{"compound": "TaNb2Mo8", "space_group": "C2/m, no. 12", "system": "+1% biaxial strain in the (001) plane", "method": "DFT-HSE06", "calculated bandgap [eV]": 0.00}
{"compound": "chalcostibite CuSbS2", "space_group": "Pnma", "system": "+1% uniaxial strain along [001]", "method": "DD-RSH-CAM", "calculated bandgap [eV]": 1.72, "measured": "CuSbS2 (Pnma): optical gap = 1.5 eV (surface oxidised to antimony oxide, optical measurements)"}
{"compound": "melt-quenched amorphous AlSiON (39.1 at.% Al, 5.3 at.% Si, 27.8 at.% O and 27.8 at.% N)", "method": "r2SCAN+rVV10", "remark": "a learned potential made the glass", "electronic dielectric constant": 3.52, "static dielectric constant (electronic + ionic)": 9.13}
{"compound": "GdBiO2S", "space_group": "P3m1, no. 156", "method": "r2SCAN shifted to the HSE06 gap", "refractive index extrapolated to infinite wavelength": 2.56, "high-frequency dielectric constant": 6.54, "589 nm refractive index": 2.70, "Δn (long-wavelength limit)": 0.059, "optical anisotropy Δn (589 nm)": 0.068, "Abbe number": 14}